First-principles data

- Cu2Al3 [P-3m1, #164]: r2SCAN meta-GGA total spin moment per formula unit 0.00 μB
- Th2(CN2)N2 [Fmmm, #69]: r2SCAN+rVV10 M_tot per f.u. 0.00 μ_B